First-principles data

Task: estimate the r²SCAN result for Mg3BN3 (space group P63/mmc).
Answer: cell volume 173.2 Å³ and number of atoms in the cell 14

Q: What does r²SCAN give for Pb15Zr16NbO48 (space group P1)?
A: The volume of the unit cell (Z = 1) is 1165 Å³ and the volume per atom is 14.56 Å³.

Q: What does PET-OMat-S (machine-learned potential) give for Ba2ZnCuAl6 (space group R-3m)?
A: The unit cell volume (hexagonal axes, Z = 3) is 703.1 Å³.

Q: What does optB88-vdW give for α-MoB2?
A: The unit cell volume is 26.78 Å³, the number of formula units Z is 1 and the volume per atom is 8.927 Å³.

Q: What does HSE give for UPdSb2 (space group P4/nmm)?
A: The volume of the unit cell (Z = 2) is 187.9 Å³ and the volume per atom is 23.49 Å³.

Q: What does r2SCAN+rVV10 give for CsScP2Se3S4 (space group C2)?
A: The unit cell volume (Z = 2) is 604.3 Å³.

Task: estimate the MACE-MPA-0 (machine-learned potential) result for Sn3Ge3P5N3 (space group P-6) (remark: doubtful: it relaxed to a cell whose proportions differ from the given one's by over 8%).
Answer: unit cell volume 284.0 Å³, number of atoms in the cell 14 and volume per atom 20.29 Å³

Task: estimate the GGA-PBEsol result for SrMg2Ag4 (space group I4/mmm).
Answer: volume of the conventional unit cell (Z = 2) 288.9 Å³

Q: What does GGA-PBEsol give for TaMo2C2 (space group C2/m)?
A: The unit cell volume (10 atoms) is 117.5 Å³.

Q: What does r2SCAN+U give for ramsdellite TiO2 (space group Pnma)?
A: The unit-cell volume is 137.0 Å³, the number of formula units Z is 4 and the volume per atom is 11.42 Å³.

Q: What does GGA-PBEsol give for SrCd2As2 (space group R-3m)?
A: The unit cell volume (hexagonal axes, 15 atoms) is 386.0 Å³.

Task: estimate the MACE-MPA-0 (machine-learned potential) result for GeH2 (space group Pnma) (remark: doubtful: it relaxed to a cell whose proportions differ from the given one's by over 8%).
Answer: unit cell volume 171.5 Å³, number of atoms in the cell 12 and volume per atom 14.29 Å³

Task: estimate the PBE0-1/3+SOC result for CsKGe2F6 (space group Pm).
Answer: unit-cell volume 216.8 Å³ and number of formula units Z 1

Task: estimate the rVV10 result for ordered ZrS0.2Se1.8 (space group P3m1).
Answer: unit cell volume (15 atoms) 386.1 Å³

Task: estimate the GGA-PBEsol result for CaSn (space group Cmcm).
Answer: unit cell volume (Z = 4) 235.2 Å³

Q: What does r2SCAN+rVV10 give for Cu4ZrS4 (space group I-42m)?
A: The volume of the conventional unit cell (18 atoms) is 325.8 Å³.

Task: estimate the vdW-DF-C09 result for Ni2Cu3 (space group Immm).
Answer: volume of the conventional unit cell 109.0 Å³, number of formula units Z 2 and volume per atom 10.90 Å³

Q: What does BEEF-vdW give for Zr2Ta2NbFe (space group C2/m)?
A: The volume of the unit cell is 225.8 Å³ and the number of formula units Z is 2.

Q: What does r2SCAN+rVV10 give for Ta3Bi (space group P4/mmm)?
A: The volume of the unit cell is 338.9 Å³ and the number of atoms in the cell is 16.

Task: estimate the r2SCAN+rVV10 result for La4AgTe3 (space group P2/c).
Answer: unit cell volume 529.9 Å³, number of atoms in the cell 16 and volume per atom 33.12 Å³

Task: estimate the r²SCAN result for Au6AgPd (space group Cmmm).
Answer: conventional cell volume (16 atoms) 273.9 Å³

Task: estimate the LDA result for Ge5SSe2Te2 (space group R3m).
Answer: cell volume (hexagonal axes) 680.1 Å³ and number of formula units Z 3

Task: estimate the SevenNet-0 (machine-learned potential) result for TaVNi6 (space group Cmmm).
Answer: cell volume V 189.5 Å³ and number of atoms in the cell 16

Q: What does rev-vdW-DF2 give for C2HgN2Se2 (space group C2/m)?
A: The volume of the conventional unit cell is 304.7 Å³ and the number of atoms in the cell is 14.